Q: What does r²SCAN+D3(BJ) give for Sr₂PtH₄ (No. 139)?
A: The lowest ω_opt(Γ) (< 0 if imaginary) is 87.68 cm^-1, the mean high-frequency relative permittivity is 7.913 and the long-wavelength index of refraction (isotropic average) is 2.813.

Task: estimate the r²SCAN+U result for T′-Nd2CuO4 (I4/mmm).
Answer: net non-4f magnetic moment 0.00 μB per formula unit

Q: What does r²SCAN give for VRh (No. 65) (ε_biax = +4.5% in the (100) plane)?
A: The computed band gap is 0.0 eV.

Q: What does r²SCAN, against HSE06's band edges give for interstitial H in Be2PoTe (P-4m2)?
A: The defect donor level below the conduction band edge is 1.46 eV, the energy separation between the deepest defect level and the nearest band edge is 0.64 eV, the acceptor transition level relative to the valence band maximum is 0.64 eV and the defect formation energy of interstitial hydrogen in the +1 charge state for EF at the top of the valence band is 1.46 eV.

Task: estimate the r²SCAN+U result for Sr₃NiRh₂O₉ (No. 164).
Answer: net spin moment 0.4 Bohr magnetons per atom

Q: What does HSE06 give for Ca2CuO3 (Immm) (-1% uniaxial strain along [100])?
A: The lowest ω_opt(Γ) (< 0 if imaginary) is 161.7 cm^-1.

Q: What does r²SCAN give for CrFeAl₁₂ (No. 38)?
A: The dNN(Fe–Al) is 2.40 Å and the dNN(Cr–Al) is 2.46 Å.

Q: What does r²SCAN give for ZnPuO₄ (No. 30)?
A: The Pu spin moment magnitude (with SOC) is 1.71 Bohr magnetons and the net μ_spin (SOC) is 1.87 μB per formula unit.

Task: estimate the r²SCAN+DMFT at 600 K with no U on the anions result for Nb2VO4 (Pnnm) (double counting: following, bands: r2scan, kelvin: 600, wavelength: 633).
Answer: PM-state gap in the DMFT optical-response calculation 1.5 eV, reflectance at a wavelength of 633 nm from dynamical mean-field theory 31 %, absorption coefficient at a wavelength of 633 nm from dynamical mean-field theory 11.9 per μm, photon energy at α = 5 × 10⁴ cm⁻¹ for an insulator in DMFT 1.7 eV and DMFT solar absorptance of an insulating film 200 nm thick 53 %

Task: estimate the r²SCAN result for Mg4NiRh (P4/mmm).
Answer: product of resistivity and electron mean free path along the least favourable axis 15.1 ×10⁻¹⁶ Ω m²

Q: What does r²SCAN give for La6FeGe2S14 (P3)?
A: The root-mean-square displacement of lanthanum along the c axis at 298 K is 0.094 Å, the root mean square atomic displacement (La, ⊥ c, 298 K) is 0.090 Å, the root-mean-square displacement of iron along the c axis at 298 K is 0.128 Å, the root mean square atomic displacement (Fe, ⊥ c, 298 K) is 0.103 Å, the root-mean-square displacement of germanium along the c axis at 298 K is 0.077 Å and the root mean square atomic displacement (Ge, ⊥ c, 298 K) is 0.092 Å.

Task: estimate the r²SCAN result for Sr₂NiPt (No. 38).
Answer: unscreened free-electron (Drude) plasma energy 2.74 eV, minimum unscreened ħω_p over polarizations 2.07 eV, lowest plasmon frequency 7.41 eV, percentage of solar radiation absorbed by an opaque slab 53 %, visible light transmittance of a 10 nm film 37 % and spectral width of the hyperbolic regime 0.00 eV

Q: What does LDA give for V₆C₃N (No. 146) (in the unit cell of Ta₆C₃N)?
A: The electronic DOS in a window of about ±0.2 eV centered on the Fermi energy is 0.894 states/eV per atom.

Task: estimate the PBEsol+U result for LaLuCu2O2Te2 (P4mm) (on the lattice of LaLuCu2O2Se2).
Answer: lowest ω_opt(Γ) (< 0 if imaginary) 68.20 cm^-1

Q: What does r²SCAN+rVV10 give for K₄ZrS₄ (No. 2)?
A: The conduction-band effective mass at 21° from [11̄1̄] is 0.76 m_0, the conduction-band effective mass at 3° from [011̄] is 1.3 m_0 and the effective mass of electrons at an angle of 21° to the crystallographic a axis is 1.4 m_0.

Task: estimate the r²SCAN result for YNb2Mn9 (C2/m) (remark: metallic, and in good metals electrons carry most of the heat).
Answer: Pugh's ratio B/G 1.08, longitudinal wave speed cL 5.22 km s⁻¹, vt 3.36 km s⁻¹, Debye sound velocity vD 3.69 km s⁻¹, T_Debye 438 K and minimum lattice thermal conductivity 1.1 W/(m K)